Calculated properties

| Crystal | Space group | Theory | Result |
|---|---|---|---|
| BaMgPt2Ga2 | P-3m1 | r2SCAN meta-GGA | E_above_hull 0.0 meV atom⁻¹; cohesive energy of the solid 4.33 eV per atom; DOS at the Fermi level 0.44 per eV per atom; band value of the electronic specific heat coefficient 6.18 mJ/(mol K²); mass density 8.90 g/cm³; formation energy E_f calculated with spin–orbit coupling (SOC) -0.849 eV per atom |
| IrLa4Zn | F-43m | r2SCAN meta-GGA | E_above_hull 11 meV atom⁻¹; cohesive energy of the solid 4.51 eV per atom; DOS at the Fermi level 0.70 per eV per atom; band value of the electronic specific heat coefficient 9.90 mJ/(mol K²); mass density 7.68 g/cm³; formation energy E_f calculated with spin–orbit coupling (SOC) -0.450 eV per atom |
| Al3C3W2Zr4 | C2/c | r2SCAN meta-GGA | E_above_hull 75 meV atom⁻¹; cohesive energy of the solid 6.63 eV per atom; DOS at the Fermi level 0.32 per eV per atom; band value of the electronic specific heat coefficient 9.0 mJ/(mol K²); mass density 7.62 g/cm³; formation energy E_f calculated with spin–orbit coupling (SOC) -0.598 eV per atom |
| NPdTa3 | Cmcm | r2SCAN meta-GGA | E_above_hull 103 meV atom⁻¹; cohesive energy of the solid 7.22 eV per atom; DOS at the Fermi level 0.50 per eV per atom; band value of the electronic specific heat coefficient 5.90 mJ/(mol K²); mass density 15.06 g/cm³; formation energy E_f calculated with spin–orbit coupling (SOC) -0.671 eV per atom |
| Ag2Cl6Ni | Pnnm | r²SCAN+U | E_above_hull 41 meV atom⁻¹; DOS at the Fermi level 0.38 per eV per atom; band value of the electronic specific heat coefficient 8.10 mJ/(mol K²); mass density 3.97 g/cm³ |
| HfPd5 | Cmmm | r2SCAN meta-GGA | E_above_hull 0.0 meV atom⁻¹; cohesive energy of the solid 5.12 eV per atom; DOS at the Fermi level 0.29 per eV per atom; band value of the electronic specific heat coefficient 4.14 mJ/(mol K²); mass density 12.64 g/cm³; formation energy E_f calculated with spin–orbit coupling (SOC) -0.639 eV per atom |
| LaNi2P2Zr | P-3m1 | r2SCAN meta-GGA | E_above_hull 29 meV atom⁻¹; cohesive energy of the solid 5.52 eV per atom; DOS at the Fermi level 0.65 per eV per atom; band value of the electronic specific heat coefficient 9.12 mJ/(mol K²); mass density 6.71 g/cm³ |
| TiMoGa | I4/mmm | r2SCAN meta-GGA | E_above_hull 79 meV atom⁻¹; cohesive energy of the solid 4.70 eV per atom; DOS at the Fermi level 0.52 per eV per atom; band value of the electronic specific heat coefficient 3.66 mJ/(mol K²); mass density 7.35 g/cm³ |